Calculated properties

ThZnBiN (space group P4/nmm) | HSE06 | computed band gap: 0.48 eV
AgCuWSe4 (space group I222) | r2SCAN+D4 | computed band gap: 1.26 eV
PdAl (space group P213) | PBEsol | volume: 14.3 Å³ per atom
Rb2FCl (space group P4/mmm) | HSE06 | computed band gap: 6.67 eV
TiP (space group Fm-3m), no spin | r²SCAN | density: 4.23 g/cm³ | cohesive energy: 5.25 eV/atom | states at Fermi level: 0.635 per eV per atom; vs experimental value: TiP (P63/mmc): density = 4.08 g/cm³ (crystal or theoretical maximum density)
LiZn2BS4 (space group Pmn21) | r²SCAN | computed least direct gap: 3.69 eV
K4H3I (space group Pm-3m) | AM05 | transverse speed of sound in a polycrystal: 2.043 km/s | elastic Debye temperature: 209.7 K
silver indium ditelluride chalcopyrite | PBEsol (remark: doubtful: differences from other cells or methods may come from unequal k-meshes, smearings or other settings) | mean linear thermal expansion coefficient at 300 K: 5.145 10⁻⁶/K | mean Grüneisen parameter at 300 K: 0.562; vs experimental value: linear thermal expansion coefficient = 5.5 10⁻⁶/K
HfSiC2 (space group P3m1) | PBE | elastic Debye temperature: 421.8 K
SrLa2Pt3Bi4 (space group I-42d) | r²SCAN | volume: 27.1 Å³ per atom
BiI2Br (space group Immm) | r2SCAN+D4 | computed band gap: 1.42 eV
V3B4C (space group P63/mmc) | r²SCAN | density: 5.36 g/cm³ | energy above competing phases: 76 meV/atom | cohesive energy: 6.49 eV/atom | states at Fermi level: 0.43 per eV per atom
ordered GaSe0.5S0.5 (space group Cm) | PBE+D3(BJ) | lattice constant a: 31.95 Å | lattice constant b: 3.685 Å | lattice constant c: 6.373 Å | density: 4.525 g/cm³ | mean distance to the nearest neighbour: 2.393 Å | β of the conventional cell: 101.5 °
boron nitride (space group P-6m2), two-dimensional (2D) nanosheet, 2 ML | LDA | hole mass (harmonic mean over directions): 1.293 m_e
rock-salt SrS (space group Fm-3m) | revPBE | electron effective mass: 0.44 electron masses
potassium trifluorochromate(II) (space group Pnma) | r2SCAN+rVV10 | density: 3.46 g/cm³ | energy above competing phases: 72 meV/atom | cohesive energy: 4.37 eV/atom